Computed values

r2SCAN with HSE06 band edges predicts that C$_\text{N}$ in Ge$_2$ON$_2$ [Cmc2$_1$, #36] (remark: further charges may be stable) has an emission FWHM at 300 K for hole capture in charge state -1 of 0.57 eV.
r2SCAN+rVV10 with HSE06 band edges predicts that Se$_\text{i}$ in Zn$_2$HgSe$_3$ [Cc, #9] has a PL band width W(300 K) for electron capture by the +1 state of 0.28 eV.
r2SCAN with HSE06 band edges gives V$_\text{Y}$ in monoclinic Al$_2$Y$_4$O$_9$ (on the 4e position, fractional coordinates 0.41, 0.63, 0.06) a PL band width W(300 K) for electron capture by the -2 state of 0.67 eV.
r2SCAN+rVV10 with HSE06 band edges predicts that V$_\text{Se}$ in SnAl$_4$Se$_7$ [Pc, #7] (Wyck. 2a, frac. coords. 0.37 0.42 0.69) has a PL band width W(300 K) for electron capture by the +2 state of 0.63 eV.
r2SCAN+rVV10 with HSE06 band edges gives P$_\text{S}$ in AsS$_2$ [P2$_1$, #4] (Wyck. 2a, frac. coords. 0.4 0.82 0.25) (remark: further charges may be stable) a PL band width W(300 K) for electron capture by the 0 state of 0.43 eV.
r2SCAN+rVV10 with HSE06 band edges predicts that Cr on Al's site in Ag2Al2Te3S [C2] has an emission FWHM at 300 K for hole capture in charge state -1 of 0.23 eV.
r2SCAN+rVV10 with HSE06 band edges gives V$_\text{Zn}$ in ZnCd$_2$Se$_2$S [Cmc2$_1$, #36] (remark: further charges may be stable) a PL band width W(300 K) for electron capture by the -1 state of 0.35 eV.
DFT-HSE06 predicts that F on O's site in tetragonal PbTiO3 [P4mm] (site 1b at 0.5 0.5 0.84) (remark: further charges may be stable) has an emission FWHM at 300 K for hole capture in charge state 0 of 0.71 eV.